Computed values

CaIr3Sn7 (R-3c); r²SCAN; hull distance: 44 meV atom⁻¹; E_coh: 4.57 eV/atom; electronic density of states at the Fermi level N(EF): 0.23 per eV per atom; Sommerfeld parameter γ from the bare DOS at EF: 6.1 mJ/(mol K²); mass density: 10.22 g/cm3; ΔHf (incl. SOC): -0.345 eV/atom
Cu6NbS8Ti (P-4m2); r²SCAN; hull distance: 13 meV atom⁻¹; E_coh: 4.36 eV/atom; electronic density of states at the Fermi level N(EF): 0.62 per eV per atom; Sommerfeld parameter γ from the bare DOS at EF: 23.5 mJ/(mol K²); mass density: 3.94 g/cm3
Co3Ni5 (Cmmm); r²SCAN; hull distance: 17 meV atom⁻¹; E_coh: 4.68 eV/atom; electronic density of states at the Fermi level N(EF): 0.80 per eV per atom; Sommerfeld parameter γ from the bare DOS at EF: 15.04 mJ/(mol K²); mass density: 9.19 g/cm3
CoInNbS3 (P21/m); r²SCAN; hull distance: 114 meV atom⁻¹; E_coh: 4.53 eV/atom; electronic density of states at the Fermi level N(EF): 0.11 per eV per atom; Sommerfeld parameter γ from the bare DOS at EF: 1.62 mJ/(mol K²); mass density: 4.92 g/cm3